* YNiSb (space group F-43m): PET-OMat-S (machine-learned potential) unit-cell volume (12 atoms) 256.6 Å³, volume per atom 21.38 Å³
* TiRhCoAl (space group P4mm): MACE-MPA-0 (machine-learned potential) unit-cell volume (4 atoms) 53.52 Å³
* orthorhombic CsPt2Si2 (space group Fmmm): r2SCAN unit-cell volume 511.8 Å³, number of formula units Z 4
* monoclinic CsRb2PuI8 (space group P2/m): r2SCAN+rVV10 unit-cell volume 521.2 Å³, number of atoms in the cell 12
* orthorhombic Ta5VFeIr (space group Pmm2): r2SCAN unit-cell volume 128.0 Å³, number of atoms in the cell 8
* orthorhombic Ti3TaW4 (space group Cmm2): EAM (force field) unit-cell volume (Z = 2) 268.4 Å³
* spinel Co3O4: AM05 unit-cell volume (Z = 8) 508.5 Å³
* BaCa2Ti3O9 (space group Cmmm): PBEsol unit-cell volume 353.7 Å³, number of formula units Z 2, volume per atom 11.79 Å³
* orthorhombic TaNbSe2Cl2 (space group Pmn21): optB86b-vdW unit-cell volume 249.6 Å³, number of formula units Z 2
* tetragonal Ba2Zr2O5 (space group P4/mmm): r2SCAN unit-cell volume (9 atoms) 146.9 Å³, volume per atom 16.32 Å³
* rhombohedral Ga2GeS (space group R-3m): r2SCAN+SOC unit-cell volume (hexagonal axes, Z = 3) 219.5 Å³
* Cr4Fe2AlGa (space group Pmmn): PET-OMAD-S (machine-learned potential) unit-cell volume 180.6 Å³, number of formula units Z 2
* rock-salt RbI (space group Fm-3m): r2SCAN+rVV10, at 300 K with vibrations unit-cell volume (Z = 4) 401.3 Å³
* orthorhombic La15TcO16Se4S8 (space group Pmm2): r2SCAN unit-cell volume 896.7 Å³, number of atoms in the cell 44
* monoclinic LiAgP2S6 (space group C2/m): r2SCAN+rVV10 unit-cell volume 828.8 Å³, number of atoms in the cell 40
* Ga7N3As3Sb (space group Imm2): SOGGA11 unit-cell volume 502.4 Å³, number of atoms in the cell 28, volume per atom 17.94 Å³
* WC-type MoN (space group P-6m2): r2SCAN unit-cell volume 20.23 Å³, number of atoms in the cell 2
* Pt4AlGa3 (space group Im-3m): vdW-DF3-opt2 unit-cell volume 238.2 Å³, number of atoms in the cell 16
* bixbyite-type Bi2O3: r2SCAN+rVV10 unit-cell volume (80 atoms) 1358 Å³
* tetragonal FePt2In (space group P4/mmm): r2SCAN (remark: not the ground state) unit-cell volume 62.80 Å³, number of formula units Z 1, volume per atom 15.70 Å³
* tetragonal Ni6SbS2 (space group I4mm): PBE unit-cell volume 242.0 Å³, number of formula units Z 2, volume per atom 13.45 Å³
* hexagonal close-packed Al: HSE06 (remark: doubtful: the k-mesh, or the interpolation on it, may be too coarse) unit-cell volume 32.86 Å³, number of atoms in the cell 2, volume per atom 16.43 Å³
* monoclinic Ba3In2Bi3Sb (space group Cm): PBEsol unit-cell volume 660.5 Å³, number of atoms in the cell 18
* tetragonal Li4RhH4 (space group I4/m): r2SCAN unit-cell volume (18 atoms) 159.1 Å³